formula  symmetry  functional  volume of the unit cell (Z = 2) [Å³]  volume per atom [Å³]
Ga$_{2}$NAs  P3m1  DFT (r2SCAN)  133.2  16.65